{"formula": "KBa(NH)(NH2)", "sg": "P21/m", "xc": "vdW-DF3-opt2", "ρ_calc [g/cm³]": 3.33, "energy above the lowest-energy combination of other phases [meV atom⁻¹]": 31}
{"formula": "GaVO3", "sg": "C2/m", "xc": "r2SCAN+U", "ρ_calc [g/cm³]": 5.34}
{"formula": "HfGeSe3", "sg": "Pnma", "xc": "r2SCAN+rVV10", "ρ_calc [g/cm³]": 6.24, "energy above the lowest-energy combination of other phases [meV atom⁻¹]": 14, "energy of cohesion [eV/atom]": 4.78}
{"formula": "La2OCl", "sg": "R-3m", "xc": "DFT-r2SCAN", "ρ_calc [g/cm³]": 6.473, "mean nearest-neighbour distance [Å]": 2.676, "unit-cell parameter a [Å]": 3.726, "c-axis length [Å]": 21.08, "average O-site bond length (6 nearest neighbors) [Å]": 2.559}
{"formula": "B1 AgBr", "xc": "DFT-r2SCAN", "ρ_calc [g/cm³]": 6.44, "energy above the lowest-energy combination of other phases [meV atom⁻¹]": -54, "energy of cohesion [eV/atom]": 2.56, "experiment": "density 6.47 g/cm³ (face centered cubic), cohesive energy 119 kcal/mol, or 2.58 eV per atom"}
{"formula": "CuNiF7", "sg": "C2/c", "xc": "DFT-r2SCAN", "ρ_calc [g/cm³]": 3.75, "energy above the lowest-energy combination of other phases [meV atom⁻¹]": 14, "energy of cohesion [eV/atom]": 3.23}
{"formula": "Tm3ScS6", "sg": "C2/m", "xc": "DFT-r2SCAN", "ρ_calc [g/cm³]": 5.27, "energy above the lowest-energy combination of other phases [meV atom⁻¹]": 31}
{"formula": "LaTaO4", "sg": "Pbca", "xc": "DFT-r2SCAN", "ρ_calc [g/cm³]": 7.67}